DFT results

Crystal, Symmetry, Functional, Magnetic moment [μB per atom]
Na3Ga3Sb4, I-43d, DFT (r2SCAN), 0.00
Mo₃InN₅, "Pmm2, #25", DFT (r2SCAN), 0.00
ZnLa₂O₄, "I4/mmm, #139", r2SCAN+rVV10, 0.00
Ba₂Zn₂As₂O₁₁Te, "P2₁/c, #14", PBE0, 0.00